[PBEsol+DMFT at 600 K with a fixed double counting] hexagonal NiTi5Sb3 in P6_3/mcm, double counting: fixed, bands: pbesol, kelvin: 600: magnetic ions' share of the states at the poorer edge of the gap by DMFT, taken as 0 if there is no gap or a wide band sets it = 0.00 %, electronic heat capacity coefficient by DMFT = 23.4 mJ/(mol K²)